Rh0.75Ru0.25 by measurement -> Sommerfeld coefficient 4.385 mJ/(mol K²)
Mg2Si0.3Sn0.7 (1.7e+20 carriers per cm³, n-type, Sb-doped (y = 0.01)) by measurement -> Sommerfeld coefficient 0.549 mJ/(mol K²)